Ca2LaMg5 intermetallic in I4/mmm was studied in r²SCAN, where its electrons per atom (filled shells, La 5d) equals 3.6, its band centre from the Fermi level (filled shells, La 5d) equals -1.13 eV, its electrons per atom (filled shells, La 4f) equals 0.1 and its band centre from the Fermi level (filled shells, La 4f) equals -0.56 eV. Ba2CuGeSi2 in Fmmm was studied in r²SCAN, where its electrons per atom (filled shells, Ge 4p) equals 3.5, its band centre from the Fermi level (filled shells, Ge 4p) equals -2.50 eV, its electrons per atom (filled shells, Si 3p) equals 3.4 and its band centre from the Fermi level (filled shells, Si 3p) equals -2.56 eV. the cesium potassium cerium fluoride Cs3K2CeF9 in P-3m1 was studied in r²SCAN, where its electrons per atom (filled shells, Cs 5p) equals 5.9, its band centre from the valence band top (filled shells, Cs 5p) equals -5.65 eV, its electrons per atom (filled shells, K 3p) equals 6.0, its band centre from the valence band top (filled shells, K 3p) equals -9.80 eV, its electrons per atom (filled shells, Ce 5d) equals 1.2 and its band centre from the valence band top (filled shells, Ce 5d) equals -3.51 eV. Within r²SCAN, SrMg3Cu intermetallic in Pm-3m is found to have an electrons per atom (filled shells, Cu 3d) of 9.9 and a band centre from the Fermi level (filled shells, Cu 3d) of -3.39 eV. Within r²SCAN, the rhodium iridium sulfide Rh2IrS6 in C2/m is found to have an electrons per atom (filled shells, Rh 4d) of 7.8, a band centre from the Fermi level (filled shells, Rh 4d) of -3.42 eV, an electrons per atom (filled shells, Ir 5d) of 7.5, a band centre from the Fermi level (filled shells, Ir 5d) of -4.28 eV, an electrons per atom (filled shells, S 3p) of 4.3 and a band centre from the Fermi level (filled shells, S 3p) of -4.75 eV. GaSb3Se6 in Cmc21 was studied in r²SCAN+rVV10, where its electrons per atom (filled shells, Se 4p) equals 4.5 and its band centre from the valence band top (filled shells, Se 4p) equals -2.48 eV. AgAu6Sn2 in C2/m was studied in r²SCAN, where its electrons per atom (filled shells, Sn 5p) equals 2.7 and its band centre from the Fermi level (filled shells, Sn 5p) equals -3.81 eV. Within r²SCAN, AcBeBrF4 in C2/m is found to have an electrons per atom (filled shells, F 2p) of 5.5 and a band centre from the valence band top (filled shells, F 2p) of -5.05 eV.